At the DFT-PBEsol level, Ba2YGaTe5 [Cmc21] shows a volume of the unit cell (36 atoms) of 1232 Å³.